Calculated properties

We ran r2SCAN on Cu2HgSnS4 (I-42m) (-1.5% biaxial strain in the (001) plane) and found that its strain energy per atom is 2.167 meV per atom and its average in-plane normal stress (+ tensile, − compressive) is -1.095 GPa. When 2H-chromium disulfide (+1.8% shear, axes [11-20] and [0001]) is calculated with LDA, the strain energy per atom is 0.107 meV per atom and the shear stress is 0.120 GPa. When calcium dioxide (CaO<sub>2</sub>) (No. 71) (-2.25% (100) biaxial strain, out-of-plane dimension fixed) is calculated with PET-OMat-S (machine-learned potential), the strain energy per atom is 9.086 meV per atom and the average in-plane normal stress (+ tensile, − compressive) is -5.235 GPa. When Al<sub>2</sub>B<sub>5</sub>N<sub>6</sub>P (No. 160) ((0001) biaxial strain, ε = +3%) is calculated with PET-OMat-S (machine-learned potential), the strain energy per atom is 23.33 meV per atom and the average in-plane normal stress (+ tensile, − compressive) is 14.74 GPa. We ran optB88-vdW on COTe (No. 160) ([11-20] axis strained by +2%, remaining dimensions unchanged) and found that its strain energy per atom is 0.065 meV per atom and its uniaxial tensile stress (negative in compression) is 0.207 GPa. We ran Tersoff (force field) on 21R-carborundum (No. 160) (-1% [1-100] uniaxial strain) and found that its strain energy per atom is 1.461 meV per atom and its uniaxial tensile stress (negative in compression) is -4.521 GPa. When Al<sub>8</sub>Cu<sub>4</sub>Np (No. 139) (+4.5% (001) biaxial strain, out-of-plane dimension fixed) is calculated with PET-OMat-S (machine-learned potential), the strain energy per atom is 41.81 meV per atom and the average in-plane normal stress (+ tensile, − compressive) is 8.738 GPa. We ran PBEsol on BaSrLaTaO6 (Cm) (+1.5% uniaxial strain along [001]) and found that its strain energy per atom is 1.744 meV per atom and its uniaxial tensile stress (negative in compression) is 2.543 GPa. When Al<sub>3</sub>AsPSb (No. 156) ((11-20) biaxial strain, ε = +0.8%) is calculated with r2SCAN, the strain energy per atom is 1.456 meV per atom and the average in-plane normal stress (+ tensile, − compressive) is 1.205 GPa. When ordered InTe<sub>0.5</sub>Se<sub>0.5</sub> (No. 69) ((010) biaxial strain, ε = -2.25%) is calculated with vdW-DF-cx, the strain energy per atom is 6.454 meV per atom and the average in-plane normal stress (+ tensile, − compressive) is -1.592 GPa. When KNaNb2O6 (Pm) (-2.25% biaxial strain in the (001) plane, other dimensions held) is calculated with SevenNet-0 (machine-learned potential) (remark: doubtful), the strain energy per atom is 12.45 meV per atom and the average in-plane normal stress (+ tensile, − compressive) is -6.935 GPa. We ran PET-OMAD-S (machine-learned potential) on ordered Sc<sub>0.75</sub>Al<sub>0.25</sub>N (No. 221) (-0.75% [001] uniaxial strain) and found that its strain energy per atom is 0.719 meV per atom and its uniaxial tensile stress (negative in compression) is -2.929 GPa. When antimony selenide iodide (SbSeI) (No. 62) ((001) biaxial strain, ε = +2.25%) is calculated with r2SCAN+D3(BJ), the strain energy per atom is 3.780 meV per atom and the average in-plane normal stress (+ tensile, − compressive) is 0.826 GPa. We ran MACE-MPA-0 (machine-learned potential) on BiLi<sub>2</sub>O<sub>6</sub>Ta (No. 146) (+1.5% (0001) biaxial strain, out-of-plane dimension fixed) and found that its strain energy per atom is 3.650 meV per atom and its average in-plane normal stress (+ tensile, − compressive) is 3.273 GPa. We ran r2SCAN on wurtzite zinc monosulfide (No. 186) (-2.4% [11-20] uniaxial strain) and found that its strain energy per atom is 3.534 meV per atom and its uniaxial tensile stress (negative in compression) is -2.386 GPa. We ran PET-OMAD-S (machine-learned potential) on wurtzite indium monophosphide (+1.5% shear, axes [11-20] and [0001]) and found that its strain energy per atom is 0.499 meV per atom and its shear stress is 0.406 GPa.